Calculated properties

Crystal, Symmetry, Case, Theory, Remark, Result
tungstenite (tungsten disulfide), "P63/mmc, #194", V_S-O_S, HSE06 hybrid DFT, shallow levels aren't counted, highest stable charge 0 e; lowest stable charge -1 e
wurtzite GaN, P63mc, Ca on Ga's site next to Zn on Ga's site, HSE06 hybrid DFT, the host may rearrange around Ca_Ga–Zn_Ga(+1); shallow levels aren't counted, highest stable charge 1 e